HSE06 gives CuFeSc2O5 (space group P-6m2) a calculated minimum direct band gap of 2.09 eV, a density of 4.45 g/cm³ and a formation energy with respect to competing phases of 16 meV atom⁻¹.
HSE06 gives Ce4O4Br3Cl (space group Amm2) a calculated minimum direct band gap of 3.26 eV.
HSE06 predicts that LiIrF6 (space group R-3) has a calculated minimum direct band gap of 1.93 eV.
r2SCAN predicts that Sr2FeAuS4 (space group P-1) has a calculated minimum direct band gap of 0.94 eV.
r²SCAN+rVV10 gives CsNaTcO4 (space group I-4) a calculated minimum direct band gap of 0.70 eV.
r²SCANh gives GaGeSi3As (space group P212121) a calculated minimum direct band gap of 2.18 eV, a calculated Eg^SOC of 1.77 eV, a density of 3.81 g/cm³ and a formation energy with respect to competing phases of 97 meV atom⁻¹.
HSE06 predicts that SrMnO2I (space group Cmcm) has a calculated minimum direct band gap of 3.58 eV and a calculated Eg^SOC of 3.43 eV.
HSE06 gives HgAu2SiSe2S2 (space group C2) a calculated minimum direct band gap of 2.36 eV.
HSE06 gives Ba3Al2As4 (space group C2/c) a calculated minimum direct band gap of 1.62 eV and a calculated Eg^SOC of 1.59 eV.
HSE06 gives K4Al3Si3O12Cl sodalite a calculated minimum direct band gap of 6.30 eV.
HSE06 predicts that Li2ScNpS4 (space group P2/m) has a calculated minimum direct band gap of 0.85 eV.
HSE06 predicts that LiAgFeBr5 (space group C2/c) has a calculated minimum direct band gap of 2.55 eV.